crystal, space group, case, functional, remark, result, experimental value
Ti3AuN2, P63/mmc, "neutral missing Au atom (v_Au), 48-atom cell", DFT-HSE06, -, DOS within ~0.4 eV of E_F 0.416 states/eV per atom, -
La3Al2I2, P-1, -, DFT-HSE06, -, DOS within ~0.4 eV of E_F 0.471 states/eV per atom, -
Ti8AsP3Sb4, I4/mmm, -, WC, -, DOS within ~0.4 eV of E_F 0.658 states/eV per atom, -
Y2Ti2SiGe, Imma, -, r²SCAN+SOC, -, DOS within ~0.4 eV of E_F 0.937 states/eV per atom; ΔH_mix relative to YTiGe (P4/nmm) and YTiSi (P4/nmm) 0.081 meV per atom, -
Zr5Al4, P63/mcm, -, MS-B86bl, -, DOS within ~0.4 eV of E_F 0.838 states/eV per atom, -
RhCoRu2Ni2, Cm, -, MS-PBEl, -, DOS within ~0.4 eV of E_F 1.194 states/eV per atom; near-E_F spin polarization -3.47 %; highest spin magnetic moment among all atomic sites 1.744 μ_B, -
manganese aluminum, Pm-3m, -, r²SCAN-L, -, DOS within ~0.4 eV of E_F 0.750 states/eV per atom; near-E_F spin polarization -23.91 %; highest spin magnetic moment among all atomic sites 2.963 μ_B, "MnAl (τ, P4/mmm): ordered moment 1.94 μB (for Mn)"
Cu9Hg2Ge, P4/mmm, on the lattice of Cu9Zn2Ge, DFT-r2SCAN, -, DOS within ~0.4 eV of E_F 0.234 states/eV per atom, -
CoZnSb, F-43m, -, r²SCAN+rVV10, -, DOS within ~0.4 eV of E_F 0.725 states/eV per atom, -
Sr3Mg2Au4Ga2, P-3m1, "neutral missing Sr atom (v_Sr) (12-fold site), 33-atom cell", r²SCAN+D3(BJ)+SOC, -, DOS within ~0.4 eV of E_F 0.481 states/eV per atom, -
Ta2W2SSe7, Pm, "neutral missing Se atom (v_Se) (site 7 of 7), 24-atom cell", BEEF-vdW, -, DOS within ~0.4 eV of E_F 0.473 states/eV per atom, -
MoNi3Cu4, P-4m2, -, AM05, -, DOS within ~0.4 eV of E_F 0.994 states/eV per atom; near-E_F spin polarization 2.64 %; highest spin magnetic moment among all atomic sites 0.265 μ_B, -
Ta3MoAsP3, Amm2, -, TASK, -, DOS within ~0.4 eV of E_F 0.305 states/eV per atom, -
Ni5In2, Cccm, "+3% biaxial strain in the (001) plane, other dimensions held", r²SCAN+rVV10, -, DOS within ~0.4 eV of E_F 1.032 states/eV per atom; energy difference ΔE with respect to the unstrained lattice 25.30 meV per atom; avg. in-plane stress (+ = tension) 9.533 GPa, -
AgPdAl3, P3m1, -, DFT-HSE06, -, DOS within ~0.4 eV of E_F 0.164 states/eV per atom; ΔH_mix relative to Ag2Al3 (P-3m1) and Pd2Al3 (P-3m1) -45.12 meV per atom, -
Ru2AgAu3O10, Pmm2, -, rev-vdW-DF2, -, DOS within ~0.4 eV of E_F 0.255 states/eV per atom, -
Y2ScPt6Pd3, C2/m, -, DFT-HSE06, -, DOS within ~0.4 eV of E_F 0.484 states/eV per atom, -
Lu3BiSb2O6, C2/m, -, optB86b-vdW, "doubtful: the k-mesh, or the interpolation on it, may be too coarse", DOS within ~0.4 eV of E_F 0.180 states/eV per atom, -
Fe5Pt6Ni, Cmmm, -, TM, -, DOS within ~0.4 eV of E_F 0.762 states/eV per atom; near-E_F spin polarization -51.34 %; highest spin magnetic moment among all atomic sites 3.171 μ_B, -
B11 TiAu, P4/nmm, "Pt dopant on an Au site (Pt_Au), 1 in 16", DFT-HSE06, -, DOS within ~0.4 eV of E_F 0.398 states/eV per atom, -
Y3Zr3TaN8, R-3m, "neutral interstitial Y (Y_i), 60-atom cell", r²SCAN+SOC, doubtful, DOS within ~0.4 eV of E_F 0.155 states/eV per atom, -
Fe4RuCoAl6, Cmmm, -, DFT-r2SCAN, -, DOS within ~0.4 eV of E_F 0.500 states/eV per atom; near-E_F spin polarization -34.20 %; highest spin magnetic moment among all atomic sites 2.305 μ_B; ΔH_mix relative to Fe5CoAl6 (Cmmm) and Ru5CoAl6 (Cmmm) -8.295 meV per atom, -
magnesium germanide, P4/nmm, "Pb dopant on a Mg site (Pb_Mg) (12-fold site), 1 in 16", DFT-PBEsol, -, DOS within ~0.4 eV of E_F 0.280 states/eV per atom, -
Y4CuSn8, Pmm2, "Lu dopant on an Y site (Lu_Y) (site 2 of 4), 1 in 8", r²SCAN+rVV10+SOC, doubtful, DOS within ~0.4 eV of E_F 0.343 states/eV per atom, -